compound & space group & theory & bulk elastic modulus [GPa] \\
\hline
tetragonal Mo$_{3}$Si$_{4}$ & I4/mmm, #139 & r²SCAN & 221 \\
TaBeZn & Imma & r²SCAN & 175 \\
Fe7(HPO4)4(PO4)2 & P-1 & r2SCAN+U & 97 \\
Ge2TeS2 & Cc & r²SCAN & 8 \\